Calculated properties

Lu3Ni8Al (P63/mmc) by r2SCAN => mean atoms-in-molecules (AIM) charge on Lu 1.51 e, mean atoms-in-molecules (AIM) charge on Ni -0.76 e, mean atoms-in-molecules (AIM) charge on Al 1.52 e
tetragonal Au2Pd5Mg (I4/mmm, No. 139) by r2SCAN => mean atoms-in-molecules (AIM) charge on Mg 1.64 e, mean atoms-in-molecules (AIM) charge on Pd -0.16 e, mean atoms-in-molecules (AIM) charge on Au -0.42 e
Au2MnGe (Pmma) by r2SCAN => mean atoms-in-molecules (AIM) charge on Au -0.56 e, mean atoms-in-molecules (AIM) charge on Mn 0.99 e, mean atoms-in-molecules (AIM) charge on Ge 0.14 e
Cu5Au5Al2 (C2/m) by r2SCAN => mean atoms-in-molecules (AIM) charge on Cu 0.10 e, mean atoms-in-molecules (AIM) charge on Au -0.83 e, mean atoms-in-molecules (AIM) charge on Al 1.82 e